MACE-MPA-0 (machine-learned potential) predicts that Pb$_{2}$TiSnO$_{6}$ in P4/mmm, no. 123 has a unit-cell volume of 132.4 Å³ and a number of atoms in the cell of 10.
vdW-DF3-opt2 predicts that CsKPb$_{2}$O$_{3}$ in C2, no. 5 has a unit-cell volume (28 atoms) of 673.3 Å³ and a volume per atom of 24.05 Å³.
SCAN+rVV10 predicts that La$_{3}$ZnIn$_{2}$ in P4/mmm, no. 123 has a unit cell volume (Z = 1) of 173.5 Å³.
LAK gives CdZnTe2 in R3m a volume of the unit cell (hexagonal axes) of 404.1 Å³ and a number of atoms in the cell of 12.
r2SCAN gives TiW in Cmmm, no. 65 a unit-cell volume (Z = 2) of 64.01 Å³.
PBE gives MnRu$_{2}$Co in Imm2, no. 44 a unit cell volume of 102.8 Å³ and a number of atoms in the cell of 8.
HSE06 predicts that ZrCo2Sb in P63/mmc has a cell volume of 121.6 Å³ and a number of formula units Z of 2.
r2SCAN gives Rb$_{2}$Zr$_{9}$Ru$_{12}$Al$_{5}$Sb$_{2}$ in P$\bar{4}$m2, no. 115 a unit cell volume of 581.4 Å³, a number of atoms in the cell of 30 and a volume per atom of 19.38 Å³.